According to CHGNet 0.3.0 (machine-learned potential), trigonal RbNiPF<sub>6</sub> in P3 has a volume of the conventional unit cell of 163.6 Å³, a number of atoms in the cell of 9 and a volume per atom of 18.17 Å³.
According to RPBE, cyanospinel potassium cadmium cyanide has a volume of the conventional unit cell of 2394 Å³, a number of formula units Z of 8 and a volume per atom of 27.20 Å³.
At the SevenNet-l3i5 (machine-learned potential) level, hexagonal NaYMn<sub>2</sub>O<sub>6</sub> (sodium yttrium manganese oxide) in P-6m2 shows a unit-cell volume of 114.6 Å³ and a number of formula units Z of 1.
According to HISS, orthorhombic intermetallic CoAu<sub>4</sub>Cu<sub>3</sub> in Pmmm (remark: doubtful: it relaxed to a cell whose proportions differ from the given one's by over 8%) has a unit cell volume of 119.8 Å³ and a number of atoms in the cell of 8.
At the DFT (r2SCAN) level, triclinic IrAs<sub>3</sub>O<sub>9</sub> in P-1 shows a cell volume of 406.9 Å³, a number of formula units Z of 2 and a volume per atom of 15.65 Å³.
At the DFT (r2SCAN) level, GaInS2 in R-3m shows a unit cell volume (hexagonal axes, 12 atoms) of 251.2 Å³.
At the DFT (r2SCAN) level, cubic intermetallic NbNiAl in F-43m shows a conventional cell volume of 189.7 Å³ and a number of formula units Z of 4.
According to r2SCAN+rVV10, Y3SbSe6 in P21/m has a volume of the unit cell of 580.4 Å³ and a number of formula units Z of 2.
At the hybrid DFT (HSE06) level, rhombohedral La<sub>2</sub>PbSnO<sub>6</sub> (lanthanum lead tin oxide) in R3 shows a unit cell volume (hexagonal axes, 30 atoms) of 488.9 Å³.
According to DFT (r2SCAN), hexagonal SrZn<sub>4</sub>Ge (strontium zinc germanide) in P-6m2 has a unit cell volume of 114.1 Å³, a number of atoms in the cell of 6 and a volume per atom of 19.02 Å³.
According to SevenNet-0 (machine-learned potential), monoclinic Ba<sub>4</sub>In<sub>4</sub>As<sub>3</sub>P in Pm has a conventional cell volume of 394.9 Å³ and a number of atoms in the cell of 12.
According to DFT (PBEsol), rhombohedral LiCrSe<sub>2</sub> (lithium chromium selenide) in R-3m has a unit cell volume (hexagonal axes, 12 atoms) of 213.9 Å³.
According to PET-OMat-S (machine-learned potential), orthorhombic BiPSe<sub>4</sub> in Cmcm has a unit cell volume of 779.7 Å³, a number of formula units Z of 4 and a volume per atom of 32.49 Å³.
At the r2SCAN+D3(BJ)-ATM level, BaY2O4 in Fd-3m shows a unit cell volume of 980.5 Å³ and a number of formula units Z of 8.
At the optB86b-vdW level, orthorhombic intermetallic Mg<sub>3</sub>Sc<sub>6</sub>Hf<sub>2</sub>Ti in Cmmm shows a unit cell volume of 536.9 Å³ and a number of atoms in the cell of 24.
At the DFT (r2SCAN) level, Li7N2Cl in Cmcm shows a volume of the unit cell of 449.6 Å³, a number of atoms in the cell of 40 and a volume per atom of 11.24 Å³.